DFT results

Crystal  Space group  System  Theory  Remark  Result
monoclinic Sr5SnTe6  C2/m, No. 12  -  r2SCAN+rVV10 shifted to the HSE06 gap  -  refractive index at long wavelengths 2.58; electronic permittivity 6.67; refractive index at 589 nm 2.86; birefringence at long wavelengths 0.005; birefringence at 589 nm 0.009; onset of direct absorption at 1 per μm 2.89 eV
hexagonal La3NiAl5  P-62m, No. 189  -  DFT-r2SCAN  -  elastic constant (C11) 94.2 GPa; elastic constant (C12) 43.5 GPa; elastic constant (C13) 49.6 GPa; elastic constant (C33) 104 GPa; elastic constant (C44) 63.6 GPa
PrPt2(100)/hexagonal Co(10-10) stack  -  -  r2SCAN+rVV10  -  work of separation 3.31 J/m²; shortest distance across 2.40 Å; contact potential -0.515 eV
triclinic AuICl6  P-1, No. 2  -  DFT-HSE06  -  calculated least direct gap 1.88 eV; calculated band gap with spin-orbit coupling 1.68 eV; calculated least direct gap with spin-orbit coupling 1.93 eV
trigonal ordered Ba0.5Sr0.5CuGe  P-3m1, No. 164  -  DFT-r2SCAN  -  absorption of a small sphere in water (400 to 700 nm) 35 μm²/μm³; absorption of a small sphere in water (700 to 1350 nm) 4.5 μm²/μm³
monoclinic Ca2(BO3)Cl  P21/c, No. 14  -  DFT-HSE06  -  electronic permittivity 2.81; refractive index 1.68; birefringence 0.055; reflectance below the gap 0.064; electronic polarisability 9.35 Å³ per formula unit
orthorhombic MgIn2GaSn2  Ibam, No. 72  -  PET-OMat-S (machine-learned potential)  -  lowest optical phonon at the zone centre (negative if imaginary) 23.06 cm⁻¹
Sc2Pt5Si3  Cmc21  -  DFT-r2SCAN  -  states at Fermi level with spin-orbit coupling 0.37 per eV per atom; cohesive energy with spin-orbit coupling 5.80 eV/atom
GaSeCl  Pmmn  -  r2SCAN+D3(BJ)  -  volume 22 Å³ per atom
cubic copper aluminate  Fd-3m, No. 227  -  HSE06+D3  -  calculated band gap 2.8 eV
orthorhombic Ag2CdSnSe2Te2  Fmm2, No. 42  -  DFT-HSE06  -  calculated smallest direct gap 0.379 eV
rhombohedral Hf3Si3N8  R3, No. 146  -  DFT-HSE06  -  calculated smallest direct gap 3.659 eV
Nd2Ti2O5S2  I4/mmm  -  DFT-r2SCAN  -  shear modulus 62.6 GPa; Young's modulus 163 GPa; Poisson ratio 0.30; density 5.09 g/cm³; hydrostatic bulk modulus 133 GPa; universal anisotropy index 0.85
γ-Zr(H2PO4)(PO4)·2H2O  -  -  r2SCAN+rVV10  -  elastic constant (C44) 4.2 GPa; elastic constant (C55) 10.3 GPa; elastic constant (C66) 13.8 GPa; elastic constant (C15) 3.7 GPa; elastic constant (C25) 6.9 GPa; elastic constant (C35) 1.1 GPa
rhombohedral antimony triiodide  R-3, No. 148  (10-14) surface, half a plane of I termination above SbI2  r2SCAN+rVV10  -  tensile surface stress averaged over directions 0.0 N/m
rhombohedral ordered Cs0.625Rb0.375Cl  R-3m, No. 166  -  r2SCAN+rVV10  -  hole mass (in the ab plane) 2.4 m_e; hole mass (along c) 2.5 m_e
beta-TeI  C2/m  electrons  HSE06 with spin–orbit coupling  -  highest power factor over relaxation time (300 K) 8.7 ×10¹⁰ W/(m K² s); highest power factor over relaxation time (600 K) 19 ×10¹⁰ W/(m K² s); highest power factor over relaxation time (900 K) 29 ×10¹⁰ W/(m K² s)
La2MgZn3In4  P-4m2  -  DFT-r2SCAN  -  plasma frequency 3.94 eV; rms Fermi velocity 6.73 ×10⁵ m/s; resistivity times mean free path 23.0 ×10⁻¹⁶ Ω m²; lowest plasma frequency 3.03 eV; highest plasma frequency 4.33 eV; resistivity times mean free path along best axis 20.0 ×10⁻¹⁶ Ω m²
tetragonal Sc2TiAuN  P4/mmm, No. 123  -  DFT-r2SCAN  -  field gradient Vzz (Sc) -5.89 ×10²¹ V/m²; field gradient's asymmetry (Sc) 0.39; quadrupole coupling size (Sc) 31.3 MHz; highest NQR line (Sc) 6.60 MHz; field gradient Vzz (Ti) -10.1 ×10²¹ V/m²; field gradient's asymmetry (Ti) 0.00
cubic LaCuSn  F-43m, No. 216  -  DFT-r2SCAN  -  plasma frequency 0.70 eV; rms Fermi velocity 2.73 ×10⁵ m/s; resistivity times mean free path 295 ×10⁻¹⁶ Ω m²
Ba2Mn2P2N  C2/m  -  DFT-r2SCAN  -  nearest neighbours (Mn–N) 1.90 Å; nearest neighbours (Mn–P) 2.41 Å; nearest neighbours (Ba–N) 2.86 Å
trigonal VRuGe  P-3m1, No. 164  -  DFT-r2SCAN  -  mean Bader basin volume (V) 10.1 Å³; mean Bader basin volume (Ru) 16.8 Å³; mean Bader basin volume (Ge) 14.0 Å³
monoclinic AlCrV2O8  C2/m, No. 12  -  r2SCAN+U  -  volume 11 Å³ per atom
MnNi7  Fm-3m  -  DFT-r2SCAN  -  states at the Fermi level 0.92 per eV per atom
monoclinic ZnNiP4O12  C2/c, No. 15  -  r2SCAN+U  -  highest vibration at Γ, without the longitudinal shift 1339 cm⁻¹; share of the strongest infrared line in the strength of all 21 %; strength of the strongest infrared line 2706 km/mol per formula unit; strength per volume of all the infrared lines 60.71 km/mol per Å³; frequency of the strongest infrared line 997 cm⁻¹
rhombohedral Y3PdPt8  R3m, No. 160  -  DFT-r2SCAN  -  elastic constant (C11) 286 GPa; elastic constant (C12) 133 GPa; elastic constant (C13) 111 GPa; elastic constant (C33) 287 GPa; elastic constant (C44) 60.6 GPa; elastic constant (C14) -10.2 GPa
Sc2S3  C2/m  Mg on Sc's site, site 2d at 0 0.5 0.5  DFT-HSE06  further charges may be stable  transition level above valence band (+1/-1) 0.11 eV; transition level below conduction band (+1/-1) 1.81 eV
monoclinic Ba4AuO  P21/m, No. 11  -  DFT-r2SCAN  -  volume 47 Å³ per atom
ZnGa2Te4(100)/GaSb(100) heterointerface  -  -  r2SCAN+rVV10 with HSE06 band edges  -  valence offset (film less substrate) -0.506 eV; conduction offset (film less substrate) 0.418 eV
orthorhombic Ca2MgIr2  Immm, No. 71  -  DFT-r2SCAN  -  permittivity at 633 nm (ε1) 0.86; permittivity at 633 nm (ε2) 13
monoclinic Cs2K3IrO6  C2/m, No. 12  -  DFT-r2SCAN  -  sizes of spin moments (with spin-orbit coupling, Ir) 0.68 μB
Mo2Se3Te  C2/m  sheet, 2 layers  r2SCAN+D3(BJ)  -  surface ionization energy 4.7 eV